[r²SCAN] Fe₃SnC (space group Pm3̄m), antimony replacing tin (Sb_Sn), 1 out of 8 (remark: doubtful: the cells may be in different spin or electronic states, so their differences needn't come from the stated change): mean dopant-site bond length (CN = 12) = 2.660 Å